Calculated properties

According to r²SCAN, Er₃Zn₇Ga₄ [C2/m] has a cell volume of 484.4 Å³ and a number of formula units Z of 2.
At the PBE+D3 level, GaBNP [R3m] shows a cell volume (hexagonal axes) of 144.7 Å³ and a number of formula units Z of 3.
According to vdW-DF3-opt1, Ba₂AuSb [P4/mmm] has a cell volume of 134.4 Å³ and a number of formula units Z of 1.
According to HISS, TaAlCu₄ [F-43m] has a cell volume of 318.6 Å³ and a number of formula units Z of 4.
According to HSE06, K3LiO2 [Ibam] has a cell volume of 437.8 Å³ and a number of formula units Z of 4.
At the PBEsol level, Y₃CuS₆ [P-1] shows a cell volume of 212.4 Å³, a number of formula units Z of 1 and a volume per atom of 21.24 Å³.
At the PET-OMat-S (machine-learned potential) level, Ba₂RuH₆ [Fm-3m] shows a cell volume (Z = 4) of 529.4 Å³.
According to rev-vdW-DF2, Sn₂BiSb₃Te₈ [Cm] has a cell volume (Z = 2) of 923.8 Å³ and a volume per atom of 32.99 Å³.
At the PET-OMat-S (machine-learned potential) level, Ti₄Pt₄Sn₃Si [Pmm2] shows a cell volume of 232.4 Å³ and a number of formula units Z of 1.
At the PBEsol level, TaZrB₄ [P6/mmm] shows a cell volume (6 atoms) of 57.13 Å³.
At the r2SCAN+rVV10 level, C₉H₁₁AlO₂S [P-1] shows a cell volume (Z = 2) of 494.9 Å³.
At the r2SCAN+U level, MgMnF5 [P-1] shows a cell volume of 173.9 Å³, a number of formula units Z of 2 and a volume per atom of 12.42 Å³.
According to HSE06, double perovskite Cs2NaScBr6 [Fm-3m] has a cell volume (Z = 4) of 1405 Å³ and a volume per atom of 35.13 Å³.
At the r2SCAN+rVV10 level, Ag₂HgSiSe₂S₂ [C2] shows a cell volume (Z = 2) of 378.1 Å³ and a volume per atom of 23.63 Å³.
At the r2SCAN+D3(BJ)-ATM level, B4 ZnO shows a cell volume (4 atoms) of 46.92 Å³.
At the PBEsol+D3(BJ) level, SrCu₂O₄ [I4₁/a] shows a cell volume (28 atoms) of 326.9 Å³.
According to Stillinger-Weber (force field), Cd₂Zn₃Se₃Te₂ [R3m] has a cell volume (hexagonal axes) of 804.0 Å³ and a number of atoms in the cell of 30.
According to EAM (force field), Co₄Pt₆Ni₂Cu₃Au [P1] has a cell volume of 202.9 Å³ and a number of atoms in the cell of 16.
According to r2SCAN+rVV10, CaPdAs [I4₁md] has a cell volume of 253.0 Å³ and a number of formula units Z of 4.
At the optB86b-vdW level, Al₄As₃N [P-43m] shows a cell volume of 153.7 Å³ and a number of atoms in the cell of 8.
At the SevenNet-0 (machine-learned potential) level, Ba₂HfBiO₆ [P-1] (remark: doubtful) shows a cell volume (10 atoms) of 161.3 Å³ and a volume per atom of 16.13 Å³.
According to PBE, Sr2FeI6 [Fm-3m] has a cell volume (36 atoms) of 1265 Å³ and a volume per atom of 35.14 Å³.
At the SCAN+rVV10 level, SrP₆ [Fddd] shows a cell volume of 1192 Å³, a number of formula units Z of 8 and a volume per atom of 21.29 Å³.
According to r²SCAN, LuAlNb₂O₈ [Cm] has a cell volume of 319.9 Å³, a number of atoms in the cell of 24 and a volume per atom of 13.33 Å³.
At the r²SCAN level, Ti₃MoAl₂ [Cmmm] shows a cell volume (24 atoms) of 383.6 Å³ and a volume per atom of 15.98 Å³.
According to r2SCAN+D3(BJ), Sc₅Nb₂O₁₂ [C2/m] has a cell volume (38 atoms) of 435.2 Å³ and a volume per atom of 11.45 Å³.
At the r²SCAN level, TaO₂F [Pmma] shows a cell volume (8 atoms) of 119.7 Å³ and a volume per atom of 14.96 Å³.
At the r2SCAN+SOC level, Ca₃Pd₂Ag [P4/mmm] shows a cell volume of 136.0 Å³ and a number of formula units Z of 1.
According to r²SCAN, KCu₄S₃ [P4/mmm] has a cell volume (Z = 1) of 138.3 Å³.
At the r²SCAN level, SnSi₃ [Cmcm] shows a cell volume of 374.5 Å³ and a number of formula units Z of 4.
At the r²SCAN level, SrCa₂Pd₂ [C2/c] shows a cell volume (20 atoms) of 581.2 Å³.
According to HSE06, La2CoNiS6 [R-3] has a cell volume (hexagonal axes) of 557.4 Å³ and a number of atoms in the cell of 30.